According to r²SCAN+rVV10, triclinic C8H26Br6O4S4Te [P-1] has a first-order pressure coefficient of the electronic gap of -89.2 meV/GPa, a theoretical V(dE_g/dV) of 0.96 eV, a theoretical direct-gap volume deformation potential a_V of 0.78 eV and a modulus of hydrostatic compression of 10.7 GPa.

At the r²SCAN+rVV10 level, monoclinic S4Sr2V [P2_1/m] shows an electron effective mass along b of 12 m₀, an effective mass of electrons at an angle of 10° to the crystallographic a axis of 12 m₀ and an effective electron mass at 10° to the ab-plane normal of 13 m₀.

According to r²SCAN+SOC, tetragonal Al2Ru [I4/mmm] (remark: The undoped crystal's own electrons and holes change the coefficient by 10 μV/K or more up to 10¹⁹ per cm³ at 300 K, up to 10²⁰ at 600 K and up to 10²⁰ at 900 K, and the second set's often at heavier doping and lower temperature too. Those values hang on the overlap, and on giving electrons and holes the same relaxation time. HSE06 gives these bands a gap of 0.45 eV) has an intrinsic electrical conductivity divided by the relaxation time at 300 K of 6.8 ×10¹⁸ per Ω m s, an intrinsic electrical conductivity divided by the relaxation time at 600 K of 15 ×10¹⁸ per Ω m s and an intrinsic electrical conductivity divided by the relaxation time at 900 K of 26 ×10¹⁸ per Ω m s.

According to r²SCAN+U, MnCr2O4 [Fd-3m] (at 300 K) has a force from third-order IFCs as % of that from second-order IFCs at classical thermal displacements of 15, a four-phonon share of heat-carrying phonon scattering in per cent of 4 and a percentage contribution of tunneling to thermal conductivity of 1.

According to optB86b-vdW, orthorhombic NbTaW2 [Imm2] has a cell volume per atom of 16.8 Å^3/atom.

According to r²SCAN with hybrid band edges, the interface between a-Si0.9Mg0.1O1.9 and 1L WS2 (remark: a learned potential made the glass; this method failed its lab check) has a conduction band offset (barrier for electrons) of 2.472 eV and a valence band offset (barrier for holes) of 4.305 eV.

At the DFT-r2SCAN level, tetragonal AgAu6V [P4/mmm] shows a theoretical E_g of 0.00 eV.

At the r²SCAN+U level, Sr(VO)2(PO4)2 [Fdd2] shows a theoretical electronic band gap E_g in the nonpolar reference state of 0.83 eV.